DFT results

When Hg2Zn5S5Te2 (space group R3m) is calculated with PET-OMat-S (machine-learned potential), the lowest zone-centre optic mode frequency (negative when imaginary) is 21.48 cm^-1.